NbV3C4 (Pm-3m) | r2SCAN-L | cell volume V (Z = 1) 77.36 Å³
AuCu3-type YSn3 (Pm-3m) | PET-OMAD-S (machine-learned potential) | volume of the unit cell 100.3 Å³ | number of formula units Z 1
ScPd4ZnGa2 (Immm) | PBEsol | unit cell volume (Z = 4) 473.2 Å³ | volume per atom 14.79 Å³
VSiGe (F222) | SevenNet-0 (machine-learned potential) | unit-cell volume 333.1 Å³ | number of formula units Z 8
Ga2SeS (P-6m2) | LDA | cell volume V (8 atoms) 176.3 Å³
NiP2 (Pnnm) | r²SCAN | cell volume V 82.32 Å³ | number of atoms in the cell 6
Pb6SeS5 (C2/m) | LDA | unit cell volume (Z = 2) 597.7 Å³
CuPt-ordered Ga2AsSb | r²SCAN | cell volume V (hexagonal axes) 309.5 Å³ | number of formula units Z 3
MoBr2F (Pmmn) | r2SCAN+rVV10 | volume of the conventional unit cell 388.0 Å³ | number of formula units Z 4 | volume per atom 24.25 Å³
RuSF2 (P2_1) | r2SCAN+rVV10 | unit cell volume (48 atoms) 699.4 Å³
PtCo4Pd (P2/m) | HSE06 | unit cell volume 81.62 Å³ | number of atoms in the cell 6 | volume per atom 13.60 Å³
Y2SiTe (C2/m) | PBEsol | conventional cell volume 208.6 Å³ | number of formula units Z 2 | volume per atom 26.07 Å³